r2SCAN+rVV10 gives K2AgAsI6 (R3, no. 146) a formation energy relative to the convex hull of 39 meV per atom, a cohesive energy of 2.45 eV atom⁻¹, a calculated density of 4.41 g/cm^3 and a formation energy per atom including spin-orbit coupling of -0.761 eV atom⁻¹.
r2SCAN+rVV10 gives Cs2Au2SnS4 (Fddd) a formation energy relative to the convex hull of 0.0 meV per atom, a cohesive energy of 3.61 eV atom⁻¹, a calculated density of 5.66 g/cm^3 and a formation energy per atom including spin-orbit coupling of -0.828 eV atom⁻¹.
r2SCAN predicts that LiPmS2 (R-3m, no. 166) (remark: 4f levels left out) has a formation energy relative to the convex hull of 4 meV per atom and a calculated density of 4.11 g/cm^3.
r2SCAN predicts that CoPd2Au (P4/mmm, no. 123) has a formation energy relative to the convex hull of 33 meV per atom, a cohesive energy of 4.12 eV atom⁻¹, a calculated density of 13.22 g/cm^3 and a formation energy per atom including spin-orbit coupling of -0.035 eV atom⁻¹.